Calculated properties

[r²SCAN+rVV10] trigonal Bi₃S₂Te in P3̄m1 (remark: without LO-TO splitting): highest zone-center phonon = 239 cm⁻¹
[HSE06 hybrid DFT] Al4PN2Sb in Pm (remark: without LO-TO splitting): highest zone-center phonon = 664 cm⁻¹